{"compound": "MgMn4Ge3", "space_group": "Cmcm", "method": "r2SCAN", "unit cell volume [Å³]": 482.6, "number of formula units Z": 4}
{"compound": "YCrO3", "space_group": "R-3c", "method": "PET-OMat-S (machine-learned potential)", "remark": "not the ground state", "cell volume V (hexagonal axes, 30 atoms) [Å³]": 342.1}
{"compound": "LiSi2As3", "space_group": "Cmc21", "method": "r2SCANh", "conventional cell volume (24 atoms) [Å³]": 516.2}
{"compound": "BeAl3B5", "space_group": "P-62m", "method": "PBE", "volume of the conventional unit cell [Å³]": 80.55, "number of atoms in the cell": 9, "volume per atom [Å³]": 8.950}
{"compound": "RhO(OH) (rhodium oxyhydroxide)", "space_group": "Pmn21", "method": "optB86b-vdW", "unit cell volume (Z = 2) [Å³]": 66.16, "volume per atom [Å³]": 8.270}
{"compound": "B2Al4P3As3", "space_group": "P3m1", "method": "PBEsol", "unit cell volume (Z = 1) [Å³]": 222.2}
{"compound": "Cu2STe", "space_group": "P3m1", "method": "PET-OMAD-S (machine-learned potential)", "unit cell volume [Å³]": 161.5, "number of atoms in the cell": 8, "volume per atom [Å³]": 20.19}
{"compound": "Ga7Sc4Si", "space_group": "Cm", "method": "PET-OMAD-S (machine-learned potential)", "volume of the unit cell [Å³]": 421.8, "number of formula units Z": 2}
{"compound": "MoHfGe2", "space_group": "Immm", "method": "WC", "unit cell volume [Å³]": 135.5, "number of atoms in the cell": 8, "volume per atom [Å³]": 16.94}
{"compound": "Bi2PbAgK4", "space_group": "Pma2", "method": "r2SCAN+rVV10", "volume of the unit cell [Å³]": 595.2, "number of formula units Z": 2}
{"compound": "VN", "space_group": "P4/nmm", "method": "PET-MAD-S 1.6 (machine-learned potential)", "unit cell volume [Å³]": 34.49, "number of atoms in the cell": 4}
{"compound": "Al4InP5", "space_group": "R3m", "method": "HSE06", "cell volume V (hexagonal axes) [Å³]": 644.6, "number of formula units Z": 3}
{"compound": "Au2Ni3AgIn2", "space_group": "C222", "method": "PBEsol", "unit cell volume [Å³]": 241.9, "number of atoms in the cell": 16}
{"compound": "ordered Al0.5In1.5Ge2O7", "space_group": "R-3m", "method": "HSE06", "cell volume V (hexagonal axes, 66 atoms) [Å³]": 667.6}
{"compound": "Ag2ZnSiTe3S", "space_group": "P1", "method": "r2SCAN", "volume of the unit cell [Å³]": 218.7, "number of formula units Z": 1, "volume per atom [Å³]": 27.33}
{"compound": "L12 PdFe3", "method": "r2SCAN", "unit cell volume [Å³]": 52.12, "number of atoms in the cell": 4}